First-principles data

Calculations on Ti2InN MAX phase with DFT-r2SCAN yield a unit cell volume of 114.8 Å³ and a number of formula units Z of 2. Calculations on cubic HfB with DFT-r2SCAN yield a volume of the unit cell (Z = 4) of 112.4 Å³ and a volume per atom of 14.05 Å³. Calculations on fluorite-type PtGa2 with DFT-PBE yield a volume of the unit cell of 217.0 Å³ and a number of atoms in the cell of 12. Calculations on LuAlO3 (#161) with MACE-MPA-0 (machine-learned potential) yield a cell volume V (hexagonal axes) of 307.3 Å³, a number of atoms in the cell of 30 and a volume per atom of 10.24 Å³. With DFT-r2SCAN, we obtain for Li5ZrN3 (Imm2) a unit cell volume of 187.7 Å³ and a number of atoms in the cell of 18. With DFT-r2SCAN, we obtain for Ca6Al2C (#12) a volume of the unit cell of 529.6 Å³, a number of atoms in the cell of 18 and a volume per atom of 29.42 Å³. Calculations on CuAu-type In0.5Ga0.5P with PET-MAD-S 1.6+D3(BJ) (machine-learned potential) yield a unit cell volume of 90.17 Å³, a number of atoms in the cell of 4 and a volume per atom of 22.54 Å³. With DFT-r2SCAN, we obtain for AgIn (#187) a volume of the conventional unit cell (Z = 1) of 41.12 Å³. Calculations on MgNiRuIn (#216) with DFT-r2SCAN yield a unit-cell volume (16 atoms) of 240.3 Å³. With DFT-r2SCAN, we obtain for BeGaAlO4 (#74) a volume of the unit cell of 239.7 Å³, a number of atoms in the cell of 28 and a volume per atom of 8.560 Å³. Calculations on VTc2Sb (#225) with r2SCAN+rVV10 yield a conventional cell volume (16 atoms) of 239.4 Å³. Calculations on ZrTcCoZn (#216) with DFT-r2SCAN yield a conventional cell volume (Z = 4) of 237.8 Å³.